Simulation summary

IrAt3 (C2/m); r2SCAN+rVV10; effective mass of electrons in the layer plane 0.98 m_0; electron density-of-states effective mass 1.1 m_0; electron effective density of states (Nc) at 300 K 3.1e+19 cm^-3; CB1–CB2 separation 0.17 eV; hole mass 1.9 m_0; intralayer hole effective mass 1.9 m_0
Hg2PuCl8 (P-1); r2SCAN+rVV10; effective mass of electrons in the layer plane 21 m_0; electron density-of-states effective mass 9.9 m_0; electron effective density of states (Nc) at 300 K 7.9e+20 cm^-3; separation between the lowest conduction band and the next one of the same spin 0.17 eV; energy offset to the CBM of the other spin channel 1.10 eV; hole mass 3.4 m_0